Calculated properties

We ran r²SCAN+rVV10 on Ga2Br2Cl (space group P-1) and found that its average QTAIM charge of Ga is 0.83 e, its average QTAIM charge of Br is -0.53 e and its average QTAIM charge of Cl is -0.59 e. We ran r²SCAN on the C–Hf complex (CO–HfGa) in monoclinic Ga2O3 (remark: C_O–Hf_Ga(+5) may not be converged; the host may rearrange around C_O–Hf_Ga(+5)) and found that its binding energy (positive = bound) for C_O (q = +4) + Hf_Ga (q = +1) -> (C_O-Hf_Ga) (q = +5) is -1.98 eV. We ran HSE06 on a Na dopant on a Ca site (NaCa) in Li4Ca(BO3)2 (space group Pnnm, no. 58) (remark: further charges may be stable) and found that its charge-state transition level (0/-1) referenced to the VBM is 0.73 eV and its charge-state transition level (0/-1) under the CBM is 5.95 eV. We ran r²SCAN with HSE06 band edges on a Li dopant on a Zn site (LiZn) in Ba3ZnON2 (space group P4/mmm, no. 123) (growth conditions giving the lowest defect formation energy) and found that its defect formation energy at the valence band maximum (q = 0) is 2.09 eV and its defect formation energy at the valence band maximum (q = -1) is 2.09 eV. We ran r²SCAN on Y3Rh4Ge4 (space group Immm, no. 71) and found that its Y 4d contribution to N(EF) in states per eV per Y atom is 0.41, its Rh 4d contribution to N(EF) in states per eV per Rh atom is 0.58, its Ge 4s contribution to N(EF) in states per eV per Ge atom is 0.017 and its Ge 4p contribution to N(EF) in states per eV per Ge atom is 0.35. When a neutral Hf interstitial (Hf_i) in Hf5MoSi4 (space group P4/m, no. 83) (30-atom supercell) is calculated with HSE06, the DOS within ~0.4 eV of EF is 0.386 states/eV per atom. When Pb2CdSeTe2 (11-20) (space group P3m1, no. 156) (10.9 Å thick) is calculated with r²SCAN+rVV10+SOC, the valence band maximum below the vacuum level is 5.04 eV. When VRhB3 (space group Cmcm, no. 63) is calculated with r²SCAN, the elastic stiffness constant C44 is 203 GPa, the elastic stiffness constant C55 is 170 GPa and the elastic stiffness constant C66 is 161 GPa. We ran r²SCAN+D3(BJ) on Ir3PtGe4 (space group Pm, no. 6) and found that its DOS within ~0.4 eV of EF is 0.349 states/eV per atom. When YZr2Rh2 (space group I4/mmm, no. 139) is calculated with r²SCAN, the average QTAIM charge of Y is 1.63 e, the average QTAIM charge of Zr is 1.27 e and the average QTAIM charge of Rh is -2.09 e. We ran r²SCAN50 on Cs2LiAlCl6 (space group P-3m1) and found that its calculated widest DOS gap near the Fermi level EF is 9.316 eV and its calculated ε(lowest unoccupied) − ε(highest occupied) is 9.316 eV. We ran r²SCAN+rVV10 on Cd3MnS4 (space group P-43m, no. 215) and found that its calculated direct band gap is 1.53 eV. We ran GGA-PBEsol on Ca2GaGe (space group Amm2, no. 38) and found that its Poisson's ratio νH in the Hill approximation is 0.200, its polycrystalline longitudinal sound velocity is 4.992 km s⁻¹, its speed of sound (shear waves, polycrystal) is 3.056 km s⁻¹ and its elastic-constant Debye temperature TD is 344.9 K. When C14H10FNO2 (space group P2_1, no. 4) is calculated with r²SCAN+rVV10 shifted to the HSE06 gap, the n (λ = 589 nm, E at 36° to a) is 1.54, the b-axis refractive index at 589 nm is 2.10 and the index of refraction at 589 nm for light polarized 32° from the c-axis is 2.17. When F on Se's site in Zn2SeS (space group P-4m2) (in the growth that favours it most) is calculated with r²SCAN with HSE06 band edges, the defect formation energy at the valence band maximum (q = +1) is -0.46 eV and the defect formation energy at the valence band maximum (q = -1) is 3.55 eV. We ran r²SCAN on TiCo4Rh (space group F-43m, no. 216) and found that its wavelength at the reflectance minimum is 520 nm and its dip reflectivity R_dip is 53 %. When Al7P4Sb3 (space group R3, no. 146) ((11-20) biaxial strain, ε∥ = -3%, ε⊥ = 0) is calculated with HSE06, the calculated energy band gap is 1.56 eV. When MgGaAlS3Se (space group Cc, no. 9) is calculated with GGA-PBEsol, the E_f is -0.96 eV per atom. We ran r²SCAN+U on MnPdIrO6 (space group P-31c, no. 163) and found that its cell volume per atom is 10.8 Å³ per atom. When the O 1s core level of Ge3Sb2O9 (space group P63/m) is calculated with HSE06, the EB measured from E_VBM is 528.38 eV. We ran r²SCAN on C5Bi4 (space group R3c, no. 161) and found that its DOS within ~0.4 eV of EF is 0.204 states/eV per atom. When PbGe2I6 (space group R-3m, no. 166) is calculated with HSE06, the calculated energy band gap is 2.54 eV. We ran r²SCAN+rVV10 on K2CdZnCl6 (space group R-3, no. 148) and found that its electron DOS mass mde is 0.38 m_e, its effective density of states in the conduction band at 300 K is 6e+18 cm^-3, its ΔE to next CB is 3.37 eV, its hole effective mass is 1.2 m_e, its effective hole mass for density of states calculations is 5.3 m_e and its VB effective density of states at 300 K is 3.1e+20 cm^-3. When Sr3Au4Sn7 (space group C2/m, no. 12) is calculated with r²SCAN, the cell volume per atom is 25.7 Å³ per atom.